Calculated properties

According to PBEsol+DMFT, orthorhombic TiNbGaAl in #47 has a Sommerfeld coefficient of 6.576 mJ/(mol K²). According to r2SCAN, orthorhombic Ba$_2$GeO$_4$ in #62 has a vib. entropy (50 K) of 25.9 J/(mol K), a vib. entropy (100 K) of 68.6 J/(mol K), a vib. entropy (200 K) of 138.6 J/(mol K), a vib. entropy (298 K) of 191.8 J/(mol K), a vib. entropy (600 K) of 300.3 J/(mol K) and a vib. entropy (1000 K) of 386.4 J/(mol K). According to r2SCAN, monoclinic Ba$_8$PdPtAg$_2$ in #10 has a distance to the convex hull of 30 meV atom⁻¹, a cohesive energy of 3.02 eV per atom, a total DOS at the Fermi energy of 0.62 per eV per atom, a band-structure Sommerfeld coefficient γ$_{band}$ of 17.6 mJ/(mol K²), a density of 4.66 g cm⁻³ and a ΔE$_f$ with SOC of -0.357 eV per atom. According to PBEsol+DMFT, rhombohedral NbB$_2$ in #166 has a Sommerfeld coefficient of 0.858 mJ/(mol K²). In the lab, NbB2 (P6/mmm) shows a Sommerfeld coefficient of 2.361 mJ/(mol K²). According to r2SCAN, quasi-harmonic to first order, at constant pressure, with the electrons' part, if any, orthorhombic HfMoGe in #62 has a heat capacity at constant pressure at 300 K (r2SCAN) of 71.7 J/(mol K). According to r2SCAN, hexagonal ScHf$_5$ in #189 has a distance to the convex hull of 0.0 meV atom⁻¹, a cohesive energy of 5.98 eV per atom, a total DOS at the Fermi energy of 0.60 per eV per atom, a band-structure Sommerfeld coefficient γ$_{band}$ of 8.46 mJ/(mol K²), a density of 11.51 g cm⁻³ and a ΔE$_f$ with SOC of -0.008 eV per atom. According to r2SCAN, MnCuZn4 in P4/mmm has a distance to the convex hull of 39 meV atom⁻¹, a cohesive energy of 2.24 eV per atom, a total DOS at the Fermi energy of 0.31 per eV per atom, a band-structure Sommerfeld coefficient γ$_{band}$ of 4.38 mJ/(mol K²) and a density of 7.75 g cm⁻³. According to r2SCAN+rVV10, rhombohedral Ba$_3$Pb$_2$Cl$_{10}$ in #166 has a Cv (T = 50 K) of 166 J/(mol K), a Cv (T = 100 K) of 288 J/(mol K), a Cv (T = 200 K) of 348 J/(mol K), a Cv (T = 298 K) of 362 J/(mol K), a Cv (T = 600 K) of 370 J/(mol K) and a Cv (T = 1000 K) of 374 J/(mol K).